First-principles data

Crystal, Space group, Functional, Formation energy [eV/atom]
ordered InP0.75As0.25, P-43m, PET-OMAD-S (machine-learned potential), -0.20